DFT results

Y2HfN3 (space group Immm, no. 71), interstitial B (B_i) by r2SCAN → B binding energy (one added atom) -3.08 eV, relaxation volume Ω_rel of an interstitial boron atom 16.3 Å3, change in total magnetic moment of the cell on adding one B atom 0.00 Bohr magnetons